First-principles data

crystal  symmetry  case  functional  result
BaMg10Al2  Fmmm  -  DFT (r2SCAN)  interband ε2 at 0.5 eV 110; interband ε2 at 0.75 eV 86; interband ε2 at 1 eV 63; interband ε2 at 1.25 eV 53; interband ε2 at 1.5 eV 39; interband ε2 at 2 eV 19
Ba4ZnCd  Cmmm  -3% biaxial strain in the (001) plane  DFT (r2SCAN)  wavenumber of the lowest-lying optical phonon at the Brillouin zone centre (negative if imaginary) 34.71 cm^-1
Np2Au3Al4Si2  Cmmm  -  DFT (r2SCAN)  magnitude of the spin contribution to the neptunium magnetic moment in the presence of SOC 3.54 μ_B; net μ_spin (SOC) 7.78 μB per formula unit
CaYNiS3  Cmcm  -  DFT (r2SCAN)  Ni local moment 0.83 μ_B
V3Mn2Al3  Immm  -  DFT (r2SCAN)  mean V Bader volume 13.1 Å³; mean Mn Bader volume 15.5 Å³; mean Al Bader volume 13.9 Å³
A-type Y2O3  P-3m1  F on O's site, site 2d at 1/3 2/3 0.65, in the growth that favours it most  r2SCAN with HSE06 band edges  defect formation energy at mid-gap -1.07 eV
SiP  -  2D sheet, two layers, turned 180°, P over a hollow  PET-OMat-S+D3(BJ) (machine-learned potential)  bilayer binding energy 0.395 J/m2
Pd2CuAu  P4/mmm  -  DFT (r2SCAN)  CIELAB lightness 82; redness (a*) 2; b* value 7; C*ab 7